DFT results

Formula; Space group; System; Theory; Result
NbSe₂Cl₂; P-1, No. 2; Y(Nb) defect; r²SCAN+rVV10, against HSE06's band edges; "acceptor ionization energy ΔE_A from the valence band edge 1.07 eV; ionization energy of the deepest defect level, measured from the nearer band edge 0.80 eV"
AgHg₂I₅; P1, No. 1; -; MACE-MPA-0+D3(BJ) (machine-learned potential); bulk modulus B 10 GPa
(10-11)-oriented CsNiF₃ surface; R-3m, No. 166; top layer half a layer of CsF, then Cs, from the bulk band edges; HSE; CBM depth below vacuum 0.59 eV
Ca3Mg2Zn9; Immm; -; r²SCAN; ΔH_f -0.26 eV atom⁻¹
CsYCdSe3; Cmcm; Co on Y's site, in the growth that favours it most; r²SCAN+rVV10 with HSE06 band edges; E_form (E_F at midgap) 1.07 eV
Zn2GaPN4; I-4; C on N's site; HSE; "(0/+1) level relative to the valence band maximum 0.37 eV; (0/+1) level's depth below the conduction band minimum 3.51 eV; (-1/0) level relative to the valence band maximum 1.37 eV; (-1/0) level's depth below the conduction band minimum 2.51 eV"
Mn₂InTaO₆; R3, No. 146; temperature: 300 K; r²SCAN+U; "phonon frequency at 50% of cumulative κ_lat (grain size 100 nm) 71 cm-1; phonon frequency at 90% of cumulative κ_lat (grain size 100 nm) 198 cm-1"
Cu₂MgSnSe₄; Pmn2₁, No. 31; -; r²SCAN shifted to the HSE06 gap; "static refractive index n(0) 2.86; high-frequency dielectric constant 8.18; index of refraction at 589 nm 3.09; birefringence Δn at long wavelengths 0.155; 589 nm birefringence 0.470; direct-transition absorption onset at α = 1 × 10⁴ cm⁻¹ 1.09 eV"